Computed values

Rb4ZnSb2 (R-3m)
functional: r²SCAN+rVV10
electrons per atom (filled shells, Rb 4p): 6.0
band centre from the valence band top (filled shells, Rb 4p): -11.90 eV
electrons per atom (filled shells, Zn 3d): 10
band centre from the valence band top (filled shells, Zn 3d): -6.80 eV
electrons per atom (filled shells, Sb 5s): 1.8
band centre from the valence band top (filled shells, Sb 5s): -7.91 eV

SrYCuTe2Se (Cmcm)
functional: r²SCAN+rVV10
electron mass (along a): 0.32 m_e
electron mass (along b): 0.66 m_e
electron mass (along c): 0.84 m_e